DFT results

Task: estimate the r2SCAN+U result for Sr3CaMn2O8 [P4mm, tetragonal] (temp. 300 K).
Answer: cubic forces at classical thermal displacements percent of harmonic 14, four phonon percent of heat carrying phonons scattering 11 and tunnelling percent of conductivity 12